Calculated properties

MnB4 in Pnnm, +0.75% uniaxial strain parallel to [100] | PBEsol+DMFT | electronic specific heat coefficient: 8.855 mJ/(mol K²)
ordered MgPbAs0.5P1.5 in C2 | r2SCAN+rVV10, harmonic, at constant volume | r2SCAN harmonic phonon heat capacity at 298 K: 90.8 J/(mol K)
post-perovskite CaIrO3 | r²SCAN | specific heat (300 K): 0.353 kJ/(kg K) | molar electronic heat capacity Ce: 1.0 J/(mol K)
BaAg2Se2 in I4/mmm | r²SCAN | S(298.15 K): 244.25 J/(mol K)
(100) Ni3Sb surface in I4/mmm, slab thickness = 3.7 Å | PBEsol+DMFT | electronic specific heat coefficient: 19.060 mJ/(mol K²)
TiMnSi2 in Immm | r²SCAN | E above hull: 0.0 meV atom⁻¹ | cohesive energy per atom: 4.89 eV per atom | D(EF): 0.42 per eV per atom | Sommerfeld constant without mass enhancement: 3.92 mJ/(mol K²) | ρ: 5.05 g/cm3
amorphous indium zinc aluminum oxide (Zn/(In+Zn+Al) = 0.17, Al/(In+Zn+Al) = 0.11) | r2SCAN+rVV10 (remark: a learned potential made the glass) | vibrational contribution to the entropy at room temperature: 2.62 k_B per atom | ZPVE: 62.6 meV atom⁻¹
V3SiN in Cmcm | r²SCAN | E above hull: 31 meV atom⁻¹ | cohesive energy per atom: 5.60 eV per atom | D(EF): 0.54 per eV per atom | Sommerfeld constant without mass enhancement: 6.40 mJ/(mol K²) | ρ: 5.76 g/cm3
La2Pd6As in C2/m | r²SCAN | E above hull: 55 meV atom⁻¹ | cohesive energy per atom: 4.75 eV per atom | D(EF): 0.70 per eV per atom | Sommerfeld constant without mass enhancement: 14.85 mJ/(mol K²) | ρ: 9.59 g/cm3
Sr2MgAg2 in C2/c | r²SCAN | E above hull: 10 meV atom⁻¹ | cohesive energy per atom: 2.45 eV per atom | D(EF): 0.54 per eV per atom | Sommerfeld constant without mass enhancement: 6.40 mJ/(mol K²) | ρ: 4.69 g/cm3
Pt2InBi in P-6m2 | r²SCAN | E above hull: 10 meV atom⁻¹ | cohesive energy per atom: 4.47 eV per atom | D(EF): 0.40 per eV per atom | Sommerfeld constant without mass enhancement: 3.80 mJ/(mol K²) | ρ: 13.75 g/cm3 | formation energy with SOC: -0.374 eV per atom
TaMoN in P4/nmm | PBEsol+DMFT | electronic specific heat coefficient: 1.794 mJ/(mol K²)
WIrCo2 in Cmcm, -1.6% biaxial strain in the (010) plane | PBEsol+DMFT | electronic specific heat coefficient: 12.648 mJ/(mol K²)
YRuPd2Ga4 in R-3m | r²SCAN | E above hull: 82 meV atom⁻¹ | cohesive energy per atom: 4.36 eV per atom | D(EF): 0.43 per eV per atom | Sommerfeld constant without mass enhancement: 8.08 mJ/(mol K²) | ρ: 8.45 g/cm3
Au2SbF8 in C2/m | r2SCAN+rVV10 | E above hull: 72 meV atom⁻¹ | cohesive energy per atom: 3.29 eV per atom | D(EF): 0.06 per eV per atom | Sommerfeld constant without mass enhancement: 1.5 mJ/(mol K²) | ρ: 7.10 g/cm3 | formation energy with SOC: -1.697 eV per atom
Ba2SrO3 in P-3m1 | PBEsol | heat capacity at room temperature under constant pressure: 142.56 J/(mol K) | S(298.15 K): 202.32 J/(mol K) | directionally averaged long-wavelength refractive index: 2.046 | ne − no: -0.001
Ti5Sn in P-62m | r²SCAN | E above hull: 75 meV atom⁻¹ | cohesive energy per atom: 4.60 eV per atom | D(EF): 1.00 per eV per atom | Sommerfeld constant without mass enhancement: 14.22 mJ/(mol K²) | ρ: 5.55 g/cm3 | formation energy with SOC: -0.154 eV per atom
Hf3Co2IrGa3 in P-62m | r²SCAN | E above hull: 36 meV atom⁻¹ | cohesive energy per atom: 5.52 eV per atom | D(EF): 0.67 per eV per atom | Sommerfeld constant without mass enhancement: 14.22 mJ/(mol K²) | ρ: 12.39 g/cm3 | formation energy with SOC: -0.616 eV per atom
ordered AgTe0.5SeS0.5 in Cc | r2SCAN+rVV10 | heat capacity Cv at 50 K: 37.5 J/(mol K) | heat capacity Cv at 100 K: 57.3 J/(mol K) | heat capacity Cv at 200 K: 69.0 J/(mol K) | heat capacity Cv at 298 K: 72.0 J/(mol K) | heat capacity Cv at 600 K: 74.1 J/(mol K) | heat capacity Cv at 1000 K: 74.7 J/(mol K)
atokite (Pd3Sn) | r²SCAN | heat capacity Cv at 50 K: 40.8 J/(mol K) | heat capacity Cv at 100 K: 75.6 J/(mol K) | heat capacity Cv at 200 K: 92.8 J/(mol K) | heat capacity Cv at 298 K: 96.4 J/(mol K) | heat capacity Cv at 600 K: 98.8 J/(mol K) | heat capacity Cv at 1000 K: 99.6 J/(mol K)
ThB4O8 in C2/c | r²SCAN | entropy of lattice vibrations at 50 K: 8 J/(mol K) | entropy of lattice vibrations at 100 K: 27 J/(mol K) | entropy of lattice vibrations at 200 K: 81 J/(mol K) | entropy of lattice vibrations at 298 K: 136 J/(mol K) | entropy of lattice vibrations at 600 K: 289 J/(mol K) | entropy of lattice vibrations at 1000 K: 433 J/(mol K)
RhPt4Zn5 in P4/mmm | r²SCAN | E above hull: 33 meV atom⁻¹ | cohesive energy per atom: 4.13 eV per atom | D(EF): 0.28 per eV per atom | Sommerfeld constant without mass enhancement: 6.7 mJ/(mol K²) | ρ: 14.42 g/cm3 | formation energy with SOC: -0.550 eV per atom
amorphous Si77Ca23 oxynitride with 52% N | r2SCAN+rVV10 (remark: a learned potential made the glass) | vibrational contribution to the entropy at room temperature: 1.62 k_B per atom | ZPVE: 99.4 meV atom⁻¹
CaPd6Bi6 in Immm | r²SCAN | E above hull: 118 meV atom⁻¹ | cohesive energy per atom: 3.41 eV per atom | D(EF): 0.53 per eV per atom | Sommerfeld constant without mass enhancement: 16.2 mJ/(mol K²) | ρ: 11.23 g/cm3 | formation energy with SOC: -0.253 eV per atom